DFT results

According to DFT-r2SCAN, hexagonal Pd5Ba (P6/mmm) has a T_c (μ* = 0.10) of 0.32 K and a T_c (μ* = 0.16) of 0.00 K.
At the r2SCAN+U level, Ac2Cu2O5 (Pbam) shows an elastic shear modulus of 61 GPa and a Young's modulus of 160 GPa.
According to DFT-HSE06, tetragonal GaZn2CuTe4 (I-42m) ((100)-plane biaxial strain: -0.8%) (remark: without LO-TO splitting) has a highest-frequency Γ mode without LO–TO splitting of 206 cm-1.
According to DFT-r2SCAN, cubic Ir3ScB (Pm-3m) has a density ρ of 15.05 g/cm3, an E_hull (compound itself excluded from the hull) of 92 meV atom⁻¹, an atomisation energy per atom of 7.02 eV atom⁻¹ and a density of states at the Fermi level of 0.42 per eV per atom.
At the DFT-r2SCAN level, orthorhombic FeVSi2 (Immm) shows a nearest-neighbour Fe–Si distance of 2.25 angstrom and a nearest-neighbour V–Si distance of 2.54 angstrom.
At the r2SCAN+rVV10 level, Pm-3m TbMg(110) on R-3m Bi4Te3(01-15) (remark: this method failed a lab check: work of separation) shows a work of separation of 1.94 J/m^2.
At the r2SCAN+U level, monoclinic SnNiCu2O4 (P2/m) (evaluated at temperature T = 300 K) shows a 50% quantile of the κ_L-weighted phonon frequency distribution for a 100 nm grain size of 103 cm-1 and a 90% quantile of the κ_L-weighted phonon frequency distribution for a 100 nm grain size of 229 cm-1.
According to DFT-r2SCAN, tetragonal AlGa2Ni9 (P4/mmm) has a local magnetic moment on Al of -0.03 μ_B.
According to DFT-r2SCAN, tetragonal RuNdAsO (P4/nmm) has a nearest-neighbour Nd–O distance of 2.35 angstrom and a nearest-neighbour Ru–As distance of 2.42 angstrom.
At the r2SCAN with HSE06 band edges level, antisite lutetium on the gallium sublattice in triclinic GaLu5S9 (P-1) shows a ZPL of the conduction-band-to-defect transition (initial charge state +1) of 1.89 eV, a reorganization energy for electron capture by the q = +1 defect of 0.63 eV, a photoluminescence peak energy for radiative recombination of a conduction-band electron with the defect in charge state +1 of 1.26 eV and an emission FWHM at room temperature for electron capture in charge state +1 of 0.44 eV.
According to DFT-r2SCAN, rhombohedral ScPo (R-3m) has a current spin polarization P (majority minus minority) of 0.00 %, a ħω_p (minimum over directions) of 2.59 eV, an ω_p (maximum over directions) of 3.68 eV, a ρλ of 20.1 10⁻¹⁶ Ω m², a best-axis resistivity scaling figure of merit ρ_0 × λ of 14.1 10⁻¹⁶ Ω m² and a worst-axis ρλ product of 25.6 10⁻¹⁶ Ω m².
At the DFT-r2SCAN level, orthorhombic ordered Mg3Ga0.5Al0.5 (Amm2) shows a DOS at E_F of 0.41 per eV per atom.